Calculated properties

| Crystal | Space group | Method | Result |
|---|---|---|---|
| LiMg2Ag | Fm-3m | DFT-r2SCAN | shortest Li–Mg distance 2.88 Å; shortest Mg–Ag distance 2.88 Å |
| Co5ZnAl2B2 | P4/mbm | DFT-r2SCAN | shortest Co–B distance 1.98 Å; shortest Al–B distance 2.38 Å; shortest Co–Zn distance 2.39 Å |
| monoclinic Zn₅Ga₁₂Al₂ | C2/m | DFT-r2SCAN | shortest Zn–Ga distance 2.41 Å; first-neighbor distance r(Ga–Ga) 2.57 Å; shortest Ga–Al distance 2.60 Å |
| tetragonal Ca₂NiRuSi₂ | P4̄m2 | DFT-r2SCAN | shortest Ni–Si distance 2.37 Å; shortest Ru–Si distance 2.37 Å; shortest Ca–Si distance 3.04 Å |
| orthorhombic Rb₂HfSeS₂ | Cmcm | r2SCAN+rVV10 | shortest Hf–Se distance 2.47 Å; shortest Hf–S distance 2.50 Å; shortest Rb–S distance 3.33 Å |
| orthorhombic Ba₂FeScO₅ | Cmc2₁ | r2SCAN+U | shortest Fe–O distance 1.84 Å; shortest Sc–O distance 1.95 Å; shortest Ba–O distance 2.66 Å |
| cubic Cu₉Al₄ | P4̄3m | DFT-r2SCAN | shortest Cu–Al distance 2.44 Å; first-neighbor distance r(Cu–Cu) 2.45 Å |
| trigonal LiAgPuF₆ | P3̄1c | r2SCAN+U | shortest Li–F distance 2.04 Å; shortest Pu–F distance 2.17 Å; shortest Ag–F distance 2.45 Å |
| orthorhombic Hf₂Rh₅Pt | Pbam | DFT-r2SCAN | shortest Hf–Rh distance 2.74 Å; shortest Rh–Pt distance 2.77 Å; first-neighbor distance r(Rh–Rh) 2.77 Å |
| tetragonal CsLiMgPo₂ | I4̄m2 | r2SCAN+rVV10 | shortest Li–Po distance 2.90 Å; shortest Mg–Po distance 2.90 Å; shortest Cs–Po distance 4.04 Å |
| monoclinic RuCu₂Zn₈ | C2/m | DFT-r2SCAN | shortest Cu–Zn distance 2.56 Å; first-neighbor distance r(Zn–Zn) 2.61 Å; shortest Ru–Zn distance 2.64 Å |
| orthorhombic CaLaRh₂Ga₄ | Amm2 | DFT-r2SCAN | shortest Rh–Ga distance 2.53 Å; shortest La–Rh distance 2.75 Å; shortest Ca–Rh distance 2.83 Å |